{"compound": "ZrTiFe2", "space_group": "P4/mmm", "system": "(110) surface, 8.5 Å film", "method": "PBEsol+DMFT", "linear specific heat coefficient γ [mJ/(mol K²)]": 16.532}
{"compound": "rhombohedral Ru2Co5 intermetallic", "space_group": "R-3m, no. 166", "method": "PBEsol+DMFT", "linear specific heat coefficient γ [mJ/(mol K²)]": 87.85}
{"compound": "orthorhombic VW intermetallic", "space_group": "Cmme, no. 67", "method": "PBEsol+DMFT", "linear specific heat coefficient γ [mJ/(mol K²)]": 4.482}
{"compound": "monoclinic LaRh intermetallic", "space_group": "P2_1/m, no. 11", "method": "PBEsol+DMFT", "linear specific heat coefficient γ [mJ/(mol K²)]": 1.614}